First-principles data

Task: estimate the PBEsol result for NiAs-type NbS.
Answer: cell volume V (Z = 2) 60.42 Å³

Q: What does LDA give for trigonal Al₃NSb₂ (space group P3m1, #156)?
A: The cell volume V is 129.1 Å³ and the number of formula units Z is 1.